Simulation summary

We ran DFT (r2SCAN) on Ca3Ag7Ge4 (space group Imm2) and found that its atomic volume is 20.2 A^3/atom.
When MgRh4CoGa2 (space group P4/mmm) is calculated with DFT (LDA), the atomic volume is 12.9 A^3/atom.
We ran SCAN on Rb2InAsBr6 (space group R-3) and found that its atomic volume is 35.2 A^3/atom.
We ran r2SCAN+rVV10 on RbLaZnSe3 (space group Cmcm) and found that its atomic volume is 30.4 A^3/atom.
We ran MACE-MPA-0 (machine-learned potential) on Sc2S3 (space group R-3) (under 1 GPa) and found that its atomic volume is 21.5 A^3/atom.
When WMoTaC3 (space group P-6) is calculated with hybrid DFT (HSE06), the atomic volume is 10.6 A^3/atom.
We ran rMS-RPBEl on Zr5VN6 (space group P-3m1) (remark: not the ground state; doubtful) and found that its atomic volume is 11.5 A^3/atom.
We ran vdW-DF2 on WNb3Se8 (space group P-6m2) and found that its atomic volume is 24.8 A^3/atom.
We ran DFT (r2SCAN) on ZrCu8In3 (space group R3m) and found that its atomic volume is 14.6 A^3/atom.
When SnSi3 (space group Cmcm) is calculated with DFT (LDA), the atomic volume is 22.5 A^3/atom.
When half-Heusler ErNiBi (space group F-43m) is calculated with N12, the atomic volume is 22.4 A^3/atom.
We ran r2SCAN+rVV10 on TlAmTe2 (space group R-3m) and found that its atomic volume is 35.1 A^3/atom.